Computed values

We ran r2SCAN on Sr2PdHfO6 (Fm-3m) and found that its unit cell volume is 515.6 Å³, its number of formula units Z is 4 and its volume per atom is 12.89 Å³.

When CaLaY<sub>2</sub>Te<sub>4</sub> (P2/m) is calculated with PET-OMat-S (machine-learned potential), the volume of the conventional unit cell is 249.4 Å³ and the number of atoms in the cell is 8.